r2SCAN+rVV10 run on Pm-3m MgPd(110) on P4/mbm Nb3B2(100) finished: separation work = 2.84 J/m2, d_min (film–substrate) = 2.17 Å, junction contact potential = 0.28 eV
r²SCAN run on Mg₂CoNi₃ in R3̄m finished: maximum magnetic moment on an individual atom = 1.85 μ_B, magnetic polarization J = 0.42 T, abs(P(EF)) = 49 %, energy change from FM to the most stable non-FM ordering = 93 meV per magnetic atom
r²SCAN run on Sc2Cr4Al3C3 in C2/c, (110) surface, ending in CrC over Cr finished: work function Φ = 4.16 eV
HSE06+SOC run on InGaO₃ in R3̄, mobile holes (h⁺) finished: maximum power factor divided by relaxation time at 300 K = 32 ×10¹⁰ W/(m K² s), maximum power factor divided by relaxation time at 600 K = 48 ×10¹⁰ W/(m K² s), maximum power factor divided by relaxation time at 900 K = 53 ×10¹⁰ W/(m K² s)
r²SCAN run on CrRh₃Ga₂ in P3̄m1 finished: Cr-3d N(EF) per eV per Cr atom = 1.28, Rh-4d N(EF) per eV per Rh atom = 0.65, Ga-4s N(EF) per eV per Ga atom = 0.016, Ga-4p N(EF) per eV per Ga atom = 0.088
rVV10 run on CaS₂O₆ in R3, ultrathin sheet, 1L finished: cleavage energy Ecl = 0.15 J/m2
r2SCAN+rVV10 run on CsBaPSe₄ in P2₁/m finished: hole eff. mass (b direction) = 0.40 m0, hole eff. mass (a direction) = 2.3 m0
r²SCAN run on LiTlZnF4 in P21/m finished: hole eff. mass (b direction) = 1.1 m0, effective mass of holes in the [101] direction = 3.7 m0, hole effective mass along a direction 24° from [101̄] = 30 m0
r2SCAN+rVV10 run on cubic VH₂(110)/orthorhombic FeAl₃Si₂(001) finished: separation work = 3.01 J/m2, d_min (film–substrate) = 1.76 Å, junction contact potential = -0.776 eV
r2SCAN and PBEsol+U run on EuIr₂P₂ in P3₂21 finished: maximum polar-mode LO frequency ωLO = 505 cm⁻¹
r2SCAN+rVV10 run on BaZnOTe in P6₃mc, calculated at 300 K finished: frequency ω at which the normalized cumulative κL of 100 nm grains reaches 50% = 56 cm⁻¹, frequency ω at which the normalized cumulative κL of 100 nm grains reaches 90% = 113 cm⁻¹
PBEsol run on Au4Sn2BiSb in F222 finished: mean atomic volume = 23.2 A^3/atom